We ran r²SCAN+rVV10 on a film of SrV2O6(100) on BaF2(111) and found that its W_sep is 0.234 J/m², its shortest interfacial contact distance is 2.34 angstrom and its interfacial dipole is 0.634 eV.